DFT results

Within r2SCAN+rVV10, Ag3Sb4Te8 (space group C2/m) is found to have a number of 4d electrons per silver atom in filled states of 9.9, a mean energy of the filled silver 4d states measured from the Fermi level of -4.22 eV, a number of 5s electrons per antimony atom in filled states of 1.9, a mean energy of the filled antimony 5s states measured from the Fermi level of -9.09 eV, a number of 5p electrons per antimony atom in filled states of 2.8 and a number of 5s electrons per tellurium atom in filled states of 1.9.